Simulation summary

PBEsol+DMFT run on BaLaTi2O6 [P4/mmm], at a pressure of 20 GPa finished: linear specific heat coefficient γ = 9.45 mJ/(mol K²)
r2SCAN run on Tl2SnO3 [Pnma] finished: vibrational entropy S_vib at T = 50 K = 37.8 J/(mol K), vibrational entropy S_vib at T = 100 K = 79.8 J/(mol K), vibrational entropy S_vib at T = 200 K = 144.0 J/(mol K), vibrational entropy S_vib at T = 298 K = 192.0 J/(mol K), vibrational entropy S_vib at T = 600 K = 288.0 J/(mol K), vibrational entropy S_vib at T = 1000 K = 362.4 J/(mol K)
r2SCAN run on Sr2Pt4AlSi3 [P-4m2] finished: hull distance = 47 meV/atom, atomization energy per atom = 5.40 eV/atom, density of states at the Fermi energy = 0.51 per eV per atom, unrenormalized Sommerfeld coefficient γ_0 = 12.0 mJ/(mol K²), mass density = 9.53 g/cc, heat of formation with spin-orbit effects included = -0.989 eV/atom
r2SCAN run on Sc11Cu4Zn9 [Cmmm] finished: hull distance = 19 meV/atom, atomization energy per atom = 3.39 eV/atom, density of states at the Fermi energy = 0.61 per eV per atom, unrenormalized Sommerfeld coefficient γ_0 = 34.8 mJ/(mol K²), mass density = 5.22 g/cc
PBEsol+DMFT run on Ti2PtAl3 [Cmmm] finished: linear specific heat coefficient γ = 12.978 mJ/(mol K²)
r2SCAN run on Mg3Ta2Al18 [Fd-3m] finished: 300 K volume = 17.60 Å3/atom, crystal density (300 K) = 3.78 g/cc, static bulk modulus = 93 GPa, incompressibility at 0 K = 91 GPa, incompressibility at room temperature = 89 GPa, constant-pressure heat capacity at room temperature = 534 J/(mol K)
r2SCAN, harmonic run on Ba3Sr4O7 [R-3m] finished: r2SCAN first phonon gap ω_top/ω_bottom (no gap = 1) = 1, vibrational zero-point energy at the r²SCAN level = 36.1 meV/atom, vibrational entropy S_vib at 298 K (r2SCAN) = 434 J/(mol K)
r2SCAN run on NiFeSe4 [P21/c] finished: C_V,m at 50 K = 28.8 J/(mol K), C_V,m at 100 K = 85.2 J/(mol K), C_V,m at 200 K = 127.8 J/(mol K), C_V,m at 298 K = 139.2 J/(mol K), C_V,m at 600 K = 147.0 J/(mol K), C_V,m at 1000 K = 148.8 J/(mol K)